formula & space group & method & elastic constant (C11) [GPa] & elastic constant (C12) [GPa] & elastic constant (C13) [GPa] & elastic constant (C33) [GPa] & elastic constant (C44) [GPa] & elastic constant (C66) [GPa] \\
\hline
Mg$_{2}$ZnIn intermetallic & P4/mmm, No. 123 & DFT-r2SCAN & 68.3 & 31.9 & 50.7 & 51.4 & 15.8 & 35.8 \\